Simulation summary

With PBEsol+DMFT, we obtain for δ′-niobium nitride (NbN) an electronic heat capacity coefficient γ of 1.052 mJ/(mol K²). As measured, NbN (phase not stated) has a Sommerfeld coefficient of 2.6 mJ/(mol K²) (low-temperature specific heat).

With PBEsol+DMFT, we obtain for ScCr2Si2 (I4/mmm) (on the lattice of SmCr2Si2) an electronic heat capacity coefficient γ of 42.090 mJ/(mol K²).

With PBEsol+DMFT, we obtain for the (100) surface of MgNiSi (P4/nmm) (5.8 Å film) an electronic heat capacity coefficient γ of 5.154 mJ/(mol K²).

With PBEsol+DMFT, we obtain for cubic Ir3Cr (Pm-3m, #221) an electronic heat capacity coefficient γ of 17.832 mJ/(mol K²).

With PBEsol+DMFT, we obtain for tetragonal NbZrP (I4/mmm, #139) an electronic heat capacity coefficient γ of 3.558 mJ/(mol K²).

With PBEsol+DMFT, we obtain for tetragonal TiYPO (P4/nmm, #129) (at the lattice parameters of YRuPO) an electronic heat capacity coefficient γ of 4.852 mJ/(mol K²).

Calculations on orthorhombic NbTi3 (Amm2, #38) with PBEsol+DMFT yield an electronic heat capacity coefficient γ of 21.576 mJ/(mol K²). Experimentally, Ti0.75Nb0.25 (alloy) has a Sommerfeld coefficient of 8.45 mJ/(mol K²) (low-temperature specific heat).

With PBEsol+DMFT, we obtain for orthorhombic GaNb8 (Fmmm, #69) an electronic heat capacity coefficient γ of 23.409 mJ/(mol K²).

Calculations on orthorhombic CuV3 (Cmmm, #65) (at 5 gigapascals) with PBEsol+DMFT yield an electronic heat capacity coefficient γ of 10.724 mJ/(mol K²).

With PBEsol+DMFT, we obtain for Cr3Si-type SnMo3 (+0.8% (110) biaxial strain) an electronic heat capacity coefficient γ of 6.588 mJ/(mol K²).

Calculations on tetragonal Zn5FeZr (P4/mmm, #123) with PBEsol+DMFT yield an electronic heat capacity coefficient γ of 41.510 mJ/(mol K²).

With PBEsol+DMFT, we obtain for tetragonal Ni3Co4Ti (I4/mmm, #139) (at 9 gigapascals) an electronic heat capacity coefficient γ of 101.76 mJ/(mol K²).

Calculations on a (0001) film of Cr3N2 (about 7 Å thick, with oxygen in place of the outermost nitrogen) with PBEsol+DMFT yield an electronic heat capacity coefficient γ of 24.790 mJ/(mol K²).

Calculations on trigonal InCuAu2Co (P3m1, #156) with PBEsol+DMFT yield an electronic heat capacity coefficient γ of 19.080 mJ/(mol K²).

With PBEsol+DMFT, we obtain for hexagonal NbTa5N6 (P-62m, #189) an electronic heat capacity coefficient γ of 5.59 mJ/(mol K²).

Calculations on rhombohedral AlTiO3 (R-3, #148) (+1% (0001) biaxial strain) with PBEsol+DMFT yield an electronic heat capacity coefficient γ of 25.425 mJ/(mol K²).

With PBEsol+DMFT, we obtain for La3IrNi2Pb3 (P-62m) (-2.25% biaxial strain in the (0001) plane) an electronic heat capacity coefficient γ of 12.258 mJ/(mol K²).

With PBEsol+DMFT, we obtain for tetragonal Sn8CoFe3 (P422, #89) an electronic heat capacity coefficient γ of 158.6 mJ/(mol K²).

With PBEsol+DMFT, we obtain for orthorhombic CuAsS (Pmn21, #31) an electronic heat capacity coefficient γ of 2.076 mJ/(mol K²).

With PBEsol+DMFT, we obtain for CrFe3Te4 (P-43m) (-3% biaxial strain in the (001) plane, other dimensions held) an electronic heat capacity coefficient γ of 100.88 mJ/(mol K²).

Calculations on TiPt3S3Te4Se (Cm) with PBEsol+DMFT yield an electronic heat capacity coefficient γ of 6.05 mJ/(mol K²).

With PBEsol+DMFT, we obtain for YRu2GeAs (I4mm) an electronic heat capacity coefficient γ of 4.510 mJ/(mol K²).

Calculations on tetragonal Au4Ti (I4/m, #87) with PBEsol+DMFT yield an electronic heat capacity coefficient γ of 8.200 mJ/(mol K²).

Calculations on orthorhombic Cu3BaO4 (Cmmm, #65) (+0.75% [001] uniaxial strain) with PBEsol+DMFT yield an electronic heat capacity coefficient γ of 24.800 mJ/(mol K²).

Calculations on Ti2Rh (I4/mmm) with PBEsol+DMFT yield an electronic heat capacity coefficient γ of 3.486 mJ/(mol K²). Experimentally, Ti2Rh (phase not stated) has a Sommerfeld coefficient of 4.74 mJ/(mol K²) (low-temperature specific heat).

With PBEsol+DMFT, we obtain for a (110)-oriented surface of orthorhombic AlTi3O (Cmcm, #63) (5.8 Å thick) an electronic heat capacity coefficient γ of 17.405 mJ/(mol K²).

With PBEsol+DMFT, we obtain for 1T-vanadium ditelluride (VTe2) (P-3m1, #164) (+3% biaxial (0001) strain at constant perpendicular cell length) an electronic heat capacity coefficient γ of 20.157 mJ/(mol K²).

Calculations on orthorhombic TiZrAs2Se2 (Imm2, #44) with PBEsol+DMFT yield an electronic heat capacity coefficient γ of 1.884 mJ/(mol K²).

With PBEsol+DMFT, we obtain for hexagonal PtTiGe (P-6m2, #187) an electronic heat capacity coefficient γ of 4.353 mJ/(mol K²).

With PBEsol+DMFT, we obtain for trigonal Bi2NiSr3O9 (P-3m1, #164) an electronic heat capacity coefficient γ of 3.10 mJ/(mol K²).

With PBEsol+DMFT, we obtain for a (100) film of CuRh2W (film thickness ca. 8 Å, Miller indices {110} in the underlying tetragonal lattice, Ni substitution at the outermost Cu positions) an electronic heat capacity coefficient γ of 12.304 mJ/(mol K²).

With PBEsol+DMFT, we obtain for CoGe2 (Pnnm) (on the lattice of IrGe2) an electronic heat capacity coefficient γ of 8.046 mJ/(mol K²).